Computed values

Compound & Symmetry & Theory & Result \\
\hline
F$_{6}$SbSn & Fm$\bar{3}$m & DFT-r2SCAN & states at the Fermi level per eV per atom of its element (Sn 5s) 0.91; states at the Fermi level per eV per atom of its element (Sn 5p) 0.017; states at the Fermi level per eV per atom of its element (Sb 5s) 0.061; states at the Fermi level per eV per atom of its element (Sb 5p) 0.24; states at the Fermi level per eV per atom of its element (F 2p) 0.082 \\
hexagonal B$_{2}$Nb & - & DFT-r2SCAN & states at the Fermi level per eV per atom of its element (Nb 4d) 0.72; states at the Fermi level per eV per atom of its element (B 2p) 0.12 \\
Chevrel-type Mo$_{6}$NpSe$_{8}$ & - & DFT-r2SCAN & states at the Fermi level per eV per atom of its element (Np 6d) 0.19; states at the Fermi level per eV per atom of its element (Np 5f) 0.26; states at the Fermi level per eV per atom of its element (Mo 4d) 0.87; states at the Fermi level per eV per atom of its element (Se 4p) 0.29 \\
Hf3TiIn4 & Pmna & DFT-r2SCAN & states at the Fermi level per eV per atom of its element (Hf 5d) 1.10; states at the Fermi level per eV per atom of its element (Ti 3d) 0.87; states at the Fermi level per eV per atom of its element (In 5s) 0.044; states at the Fermi level per eV per atom of its element (In 5p) 0.23 \\
Al$_{8}$Hf$_{3}$Zr & P3m1 & DFT-r2SCAN & states at the Fermi level per eV per atom of its element (Hf 5d) 0.63; states at the Fermi level per eV per atom of its element (Zr 4d) 0.71; states at the Fermi level per eV per atom of its element (Al 3p) 0.047 \\
GaNi$_{3}$Sc$_{4}$ & R$\bar{3}$m & DFT-r2SCAN & states at the Fermi level per eV per atom of its element (Sc 3d) 0.49; states at the Fermi level per eV per atom of its element (Ni 3d) 0.44; states at the Fermi level per eV per atom of its element (Ga 4s) 0.020; states at the Fermi level per eV per atom of its element (Ga 4p) 0.26 \\
BCo$_{3}$La & Imma & DFT-r2SCAN & states at the Fermi level per eV per atom of its element (La 5d) 0.51; states at the Fermi level per eV per atom of its element (La 4f) 0.064; states at the Fermi level per eV per atom of its element (Co 3d) 0.62; states at the Fermi level per eV per atom of its element (B 2p) 0.30 \\
MnNb$_{2}$Ta$_{5}$ & Pbam & DFT-r2SCAN & states at the Fermi level per eV per atom of its element (Ta 5d) 0.87; states at the Fermi level per eV per atom of its element (Nb 4d) 0.89; states at the Fermi level per eV per atom of its element (Mn 3d) 1.02 \\